DFT results

Compound & Symmetry & Case & Functional & Remark & Result \\
\hline
Li3CuF7 & Cm & - & hybrid DFT (HSE06) & - & magnitude of the largest Cu magnetic moment within atomic spheres 0.78 Bohr magnetons; magnitude of the largest F magnetic moment within atomic spheres 0.19 Bohr magnetons \\
Rh3NiNb2 & Cmmm & - & DFT (r2SCAN) & - & E_form -0.44 eV/atom \\
IrMg3O6(11-20) & R-3 & outermost layer a half-occupied layer of Mg, subsurface O, from the bulk band edges & hybrid DFT (HSE06) & - & E_vac − E_VBM 6.90 eV \\
WCuRbTe4 & I-4 & - & r²SCAN+rVV10 & - & D_calc 6.05 g/cm^3; cohesive energy per atom 3.65 eV/atom \\
IrLaO3 & Pnma & - & DFT (r2SCAN) & - & mean vibrational wavenumber of the La sublattice 134 cm^-1; mean vibrational wavenumber of the Ir sublattice 168 cm^-1; mean vibrational wavenumber of the O sublattice 415 cm^-1 \\
RhNiSrAs2 & I-4m2 & - & DFT (r2SCAN) & - & plasma frequency ωp 4.20 eV; rms electron group velocity at EF 4.22 ×10⁵ m/s; bulk resistivity × electron mean free path 12.3 ×10⁻¹⁶ Ω m²; lowest Drude plasma frequency 3.03 eV; highest plasma frequency ωp in any direction 4.68 eV; ρ × λ (best axis) 9.67 ×10⁻¹⁶ Ω m² \\
TiHgCs2S4 & Fddd & - & r²SCAN+rVV10 & - & m*_DOS (electrons) 7.3 m_e; Nc at room temperature 4.9e+20 per cm³; E_CB2 − E_CB1 0.00 eV; mh 2.0 m_e; density-of-states mass md* for holes 5.7 m_e; effective valence band density of states (300 K) 3.4e+20 per cm³ \\
Y4C7 & P21/c & at 600 K & DFT (r2SCAN) & - & upper cut-off frequency enclosing 50% of the integrated spectral thermal conductivity κ(ω) for 100 nm grains 75 cm^-1; upper cut-off frequency enclosing 90% of the integrated spectral thermal conductivity κ(ω) for 100 nm grains 171 cm^-1 \\
CuBiCsCl5 & C2/c & - & r²SCAN+rVV10 & - & E_form -1.35 eV/atom \\
BaSrMgSi2O7 & P21 & Si vacancy, site 2a at 0.44 0.47 0.6 & r²SCAN with HSE06 band edges & - & ZPL for capture of a valence-band hole (initial charge state -2) 3.49 eV; dFC (hole capture, initial charge state -2) 1.27 eV; mean phonon energy Eph for capture of a hole by the -2 charge state 43 meV; classical barrier for nonradiative hole capture in charge state -2 0.98 eV; vertical emission energy for radiative hole capture by the -2 state 2.23 eV; full width at half maximum of the emission band at room temperature for hole capture at charge -2 0.67 eV \\
Ba2SrC3O9 & P6_3mc & - & the RPA on formation and cohesion (on r²SCAN's orbitals) & - & cohesive energy in the random-phase approximation 5.66 eV/atom; RPA-calculated E_form -2.43 eV/atom \\
Ga2B3N5 & Cm & neutral N vacancy (site 5 of 5), 30-atom cell & DFT (r2SCAN) & - & average outward breathing displacement of the defect's nearest neighbours 0.203 angstrom; maximum atomic displacement in the host lattice 0.583 angstrom \\
perovskite NiLiH3 & - & - & hybrid DFT (HSE06) & - & min. optical phonon freq. at Γ (imag. as negative) 223.9 cm^-1 \\
Zr3MoN5 & P21/m & - & r²SCAN+rVV10 & - & computed band-gap energy 0.14 eV \\
W3Ta2C2N3 & Amm2 & -4.5% (010) biaxial strain, out-of-plane dimension fixed & DFT (r2SCAN) & - & mean nearest-neighbour (NN) spacing 2.122 angstrom; minimum distance from N to its nearest neighbors 2.106 angstrom; distance from nitrogen to the furthest atom in its first coordination sphere 2.156 angstrom \\
AlGa2As3 & P31m & - & PET-OMat-S (machine-learned potential) & - & E_form -0.38 eV/atom \\
ZrNp2Rb3S6 & C2/m & - & r²SCAN+rVV10 & - & number of electrons in occupied 3p states per S atom 4.8; normalized first moment of the occupied S 3p projected density of states about EF -4.03 eV \\
C15H17BrO3S & P-1 & - & r²SCAN+rVV10 & - & VB1–VB2 splitting 0.18 eV \\
ScTe3 & Cmcm & - & r²SCAN+rVV10 & - & average partial charge on scandium by Bader partitioning 1.65 e; average partial charge on tellurium by Bader partitioning -0.55 e \\
Fe6PdPt & Cmmm & - & DFT (r2SCAN) & - & elastic shear modulus 50.4 GPa; Young's modulus 139 GPa; Poisson's ratio 0.37; D_calc 10.2 g/cm^3; inverse volume compressibility 183 GPa; universal anisotropy index A^U 6.5 \\
Li2Mg2S3O12 & Pbcn & vacant O site, defect on 8d at 0.18, 0.17, 0.74, under the growth conditions where it forms most easily & r²SCAN with HSE06 band edges & further charges may be stable & formation energy in the +2 charge state with the Fermi level at the valence band maximum -1.85 eV; formation energy in the +1 charge state with the Fermi level at the valence band maximum -0.47 eV; formation energy in the 0 charge state with the Fermi level at the valence band maximum 1.18 eV \\
PbAu2BaTe4 & I222 & lattice fixed to that of BaAu2GeTe4 & DFT (PBEsol) & doubtful: it relaxed to a cell whose proportions differ from the given one's by over 8%; without LO-TO splitting & highest phonon wavenumber at q = 0 (without LO–TO splitting) 160 cm^-1 \\
Ti3VAl2N2 & P3m1 & - & DFT (LDA) & - & electronic density of states near the Fermi level (within about 0.2 eV) 0.546 states/eV per atom \\
Sn4TeS3 & Pm & at 300 K & r²SCAN+rVV10 & - & median group velocity vg of the heat carriers in the direction of maximum thermal conductivity 1.2 km s⁻¹; τ_median of heat carriers along the axis of largest κ 5.7 ps \\